DFT results

At the r2SCAN with HSE06 band edges level, Co substituting for Ti in tetragonal lead(II) titanate in P4mm, tetragonal (at the chemical potential limit most favorable to the defect) shows a defect formation energy at the valence band maximum (q = +2) of 1.82 eV, a defect formation energy at the valence band maximum (q = +1) of 1.33 eV, a defect formation energy at the valence band maximum (q = 0) of 1.34 eV, a defect formation energy at the valence band maximum (q = -1) of 1.69 eV and a defect formation energy at the valence band maximum (q = -2) of 3.33 eV.